Calculated properties

We ran r2SCAN on monoclinic IrY₂Ge [P2₁/m] and found that its G is 30.5 GPa, its modulus of elasticity is 82.8 GPa, its Poisson's ratio ν is 0.36, its ρ is 8.20 g/cm³, its B is 93.8 GPa and its AU is 1.7. When tetragonal AuPt₆Cr [P4/mmm] is calculated with r2SCAN, the G is 65.6 GPa, the modulus of elasticity is 180 GPa, the Poisson's ratio ν is 0.37, the ρ is 19.3 g/cm³, the B is 236 GPa and the AU is 0.23.